Simulation summary

With r2SCAN, we obtain for ReMn3C (space group P4/mmm) a total magnetic moment of 2.13 μB per formula unit.
With r2SCAN, we obtain for Yb2Mo3O12 (ytterbium molybdenum oxide) (space group P-421m) (remark: the magnetic order is undecided) a magnetic moment of 2.00 μB per formula unit.